Computed values

Calculations on C34H31NO2 (P1) with r2SCAN+rVV10 yield a conduction-band effective mass of 8.90 m₀.

With r²SCAN, we obtain for K2TiF6 (P63mc) an electron eff. mass (ab plane) of 36 m₀.

With r2SCAN+U, we obtain for Lu2NiMnO6 (P21/c) a √⟨u²⟩ per Cartesian component for Lu at 298 K of 0.064 angstrom, a √⟨u²⟩ per Cartesian component for Ni at 298 K of 0.060 angstrom, a √⟨u²⟩ per Cartesian component for Mn at 298 K of 0.053 angstrom and a √⟨u²⟩ per Cartesian component for O at 298 K of 0.072 angstrom.

Calculations on RuPdAl2 (P4/mmm) with r²SCAN yield a real part ε1 of the complex permittivity for 633 nm light of -0.59 and an imaginary dielectric function ε2(633 nm) of 17.

With a learned potential, we obtain for glassy Ge26Si10As18S46 (at.%) a ρ_mass of 3.146 g/cm3, an atomic number density of 37.953 atoms/nm³ and an average number of nearest neighbors per atom of 2.857.

With r²SCAN, we obtain for Co2Pd2Pt (Immm) a free-carrier plasma energy without interband screening of 5.77 eV, a minimum unscreened plasma energy over polarizations of 5.03 eV, a LSPR quality factor −ε′/ε″ (λ = 633 nm) of 0.51, a fraction of incident sunlight absorbed by an opaque specimen of 31 %, a visible light transmittance of a 10 nm film of 19 % and a hyperbolic spectral bandwidth Δ(ħω) of 0.00 eV.

With AMSET without the carriers' screening of phonons (r2SCAN's bands fitted to HSE06's, with spin-orbit coupling), we obtain for PtI2 (R-3) a μe (AMSET, 900 K) of 4 cm²/(V s), a S (AMSET, ne = 10¹⁹ cm⁻³, T = 900 K) of -555 μV K⁻¹, a second-best-axis μn at 900 K computed with AMSET of 4 cm²/(V s), a Fröhlich scattering rate for electrons in the pristine material at 900 K of 122.7 per ps, a polar optical phonon (POP) fraction of intrinsic electron scattering at 900 K of 86 % and an electrical conductivity at an electron concentration of 10¹⁹ cm⁻³ and 900 K (AMSET) of 5 S/cm.

Calculations on olivine-type CaMgGeO4 with HSE yield a theoretical bandgap of 5.6 eV.

Calculations on TiVN2 (P63/mmc) with r2SCAN+DMFT at 600 K, paramagnetic yield a gap in the paramagnetic DMFT spectral function of 0.0 eV.

With HSE, we obtain for a (001)-oriented surface of ZrCoSi (Pnma) (14.1 Å film) a work function φ of 3.3 eV.

With r²SCAN, we obtain for YPtAl4 (Cmcm) a minimum Pt–Al interatomic distance of 2.43 angstrom, a nearest-neighbour Al–Al distance of 2.68 angstrom and a minimum Y–Al interatomic distance of 2.93 angstrom.

With GGA-PBEsol, we obtain for a (100)-oriented surface of Ta5Pt (C2/m) (4.8 Å film) an E_surf of 3.5 J m⁻².